Computed values

rhombohedral Np₂H₄S in R3̄m | DFT-r2SCAN | electron DOS mass mde 1.0 m_0 | 300 K effective density of conduction-band states NC 2.5e+19 per cm³ | gap to the next-higher conduction band in the same spin channel 0.73 eV | effective mass of a hole (m*h) 15 m_0 | hole density-of-states effective mass 16 m_0 | valence band effective density of states Nv at room temperature 1.6e+21 per cm³